Simulation summary

VWN2 (Pmm2) by DFT (PBEsol) → unit-cell volume (Z = 1) 37.10 Å³
AgMnSbO4F2 (P-1) by r2SCAN+U+rVV10 → unit-cell volume 245.3 Å³, number of atoms in the cell 18
BaNb4V2O16 (Amm2) by PBE+U → unit-cell volume 610.0 Å³, number of atoms in the cell 46
Ta2Mo3S5Se5 (Cm) by rVV10 → unit-cell volume (Z = 2) 613.2 Å³
AlSn3Cu2 (Fmm2) by r2SCAN+SOC → unit-cell volume (24 atoms) 459.1 Å³
Ti2Ta2Nb2C3 (C2/m) by SevenNet-0 (machine-learned potential) → unit-cell volume (Z = 2) 250.7 Å³
Ti2VMnOs4 (P4/mmm) by r2SCAN meta-GGA → unit-cell volume 113.0 Å³, number of atoms in the cell 8
TiSn2S6 (R-3) by HSE06+D3(BJ) → unit-cell volume (hexagonal axes) 561.5 Å³, number of atoms in the cell 27, volume per atom 20.80 Å³
Y3NiAl5 (P-62m) by r2SCAN meta-GGA → unit-cell volume 180.3 Å³, number of atoms in the cell 9
TaWMo4CuIr (Pmm2) by HISS → unit-cell volume 120.7 Å³, number of formula units Z 1, volume per atom 15.09 Å³
Nb2Co (I4/mcm) by MS-B86bl → unit-cell volume (Z = 4) 183.4 Å³, volume per atom 15.28 Å³
CuZr (Cm) by DFT (PBEsol) → unit-cell volume 270.3 Å³, number of atoms in the cell 16, volume per atom 16.89 Å³
Sr2PtCu3Ge4 (P-4m2) by r2SCAN meta-GGA → unit-cell volume 187.6 Å³, number of formula units Z 1, volume per atom 18.76 Å³
Pu2SOCl2 (P-4m2) by SevenNet-l3i5 (machine-learned potential) → unit-cell volume (6 atoms) 123.7 Å³
ordered ZnSe0.25S0.75 (Cm) by Stillinger-Weber (force field) → unit-cell volume 331.9 Å³, number of atoms in the cell 16, volume per atom 20.75 Å³
Pd2Cu2Sn (C2/m) by r2SCAN meta-GGA → unit-cell volume (Z = 2) 148.0 Å³
full-Heusler NbRu2Ga by r2SCAN-L → unit-cell volume 236.2 Å³, number of atoms in the cell 16, volume per atom 14.76 Å³
Na2Ca4ZrNbSi4O17F (P21) by r2SCAN meta-GGA → unit-cell volume (60 atoms) 766.8 Å³
PbSnO2 (P4/nmm) by PBE+D3(BJ) → unit-cell volume 151.3 Å³, number of formula units Z 2
Ni3AgN (Pm-3m) by DFT (PBEsol) → unit-cell volume 53.50 Å³, number of formula units Z 1
SrCaAg2O4 (P-1) by DFT (PBEsol) → unit-cell volume 113.1 Å³, number of formula units Z 1, volume per atom 14.14 Å³
Sr2TiZrO6 (P4/mcc) by rigid-ion Morse (force field) → unit-cell volume 262.9 Å³, number of formula units Z 2
Sc6TeSe5 (P3m1) by PBE+D3(BJ) → unit-cell volume 270.3 Å³, number of atoms in the cell 12, volume per atom 22.53 Å³
RuW3Ni2Cu2Al8 (Fmmm) by r2SCAN+rVV10 → unit-cell volume (Z = 4) 865.5 Å³
LaFeZn2 (P4/mmm) by DFT (PBEsol) (remark: not the ground state) → unit-cell volume (4 atoms) 70.66 Å³
famatinite Cu3SbS4 (I-42m) by r2SCAN meta-GGA → unit-cell volume 309.9 Å³, number of atoms in the cell 16, volume per atom 19.37 Å³
B2AsSb (P-4m2) by PBEsol+D3 → unit-cell volume (Z = 1) 63.17 Å³
Pd9Pt2Zn (P4/mmm) by r2SCAN meta-GGA → unit-cell volume (Z = 1) 178.1 Å³, volume per atom 14.84 Å³
Nb5W3 (Cmmm) by rMS-RPBEl → unit-cell volume (Z = 2) 270.5 Å³
indium(III) oxide (In2O3) (C2/m) by DFT (PBE) → unit-cell volume (20 atoms) 275.5 Å³, volume per atom 13.78 Å³
Ti5Ni4Al (P4/mmm) by DFT (PBEsol) → unit-cell volume 136.9 Å³, number of atoms in the cell 10, volume per atom 13.69 Å³
RbBa3Ge4 (Pmm2) by r2SCAN meta-GGA → unit-cell volume 268.9 Å³, number of atoms in the cell 8